Calculated properties

Crystal & Symmetry & Method & Result \\
\hline
hexagonal PtLaSi & P6_3/mmc, hexagonal & DFT-r2SCAN & cell volume (Z = 2) 134.5 Å³; volume per atom 22.42 Å³ \\
monoclinic PdHBr6 & C2/m, monoclinic & r2SCAN+D3(BJ) & volume of the unit cell (Z = 2) 415.9 Å³ \\
tetragonal Ru5TiSi4 & P4/mmm, tetragonal & PET-MAD-S 1.6 (machine-learned potential) & unit cell volume (Z = 1) 127.8 Å³ \\
cubic Al6Ca4O12S & I-43m, cubic & DFT-r2SCAN & unit cell volume 734.6 Å³; number of atoms in the cell 46 \\
niobium indium carbide MAX phase & - & DFT-PBEsol & volume of the conventional unit cell (8 atoms) 123.3 Å³; volume per atom 15.41 Å³ \\
rhombohedral HfBi2CaO6 & R3, rhombohedral & AM05 & volume of the conventional unit cell (hexagonal axes, 30 atoms) 446.5 Å³; volume per atom 14.88 Å³ \\
monoclinic ZrO2 (zirconia) & C2/m, monoclinic & AM05 & volume of the unit cell (24 atoms) 355.2 Å³ \\
trigonal ordered Cd0.5Zn0.5O & P3m1, trigonal & r2SCAN+D4 & unit cell volume 165.6 Å³; number of atoms in the cell 12; volume per atom 13.80 Å³ \\
Rb2TeSe4 & C2/m & r2SCAN+rVV10 & volume of the conventional unit cell 448.3 Å³; number of formula units Z 2; volume per atom 32.02 Å³ \\
orthorhombic Sn2Au5Sr & Immm, orthorhombic & DFT-r2SCAN & unit-cell volume 364.2 Å³; number of atoms in the cell 16; volume per atom 22.76 Å³ \\
orthorhombic AgRh & Cmmm, orthorhombic & DFT-PBEsol & cell volume (4 atoms) 60.48 Å³ \\
cubic HfTi3O & Pm-3m, cubic & DFT (LDA) & cell volume V (5 atoms) 70.78 Å³ \\
rhombohedral ZnGa2Se4 (zinc gallium selenide) & R3m, rhombohedral & rev-vdW-DF2 & unit cell volume (hexagonal axes) 497.4 Å³; number of formula units Z 3 \\
monoclinic PbSnSi4Ge6 & Pm, monoclinic & DFT-PBE & unit cell volume 297.6 Å³; number of formula units Z 1; volume per atom 24.80 Å³ \\
Y4CoNi2Ga & Pmm2 & DFT-r2SCAN & conventional cell volume (Z = 1) 167.1 Å³; volume per atom 20.89 Å³ \\
rhombohedral AlInSe3 & R3m, rhombohedral & r2SCAN+D3(BJ) & unit cell volume (hexagonal axes) 380.1 Å³; number of atoms in the cell 15 \\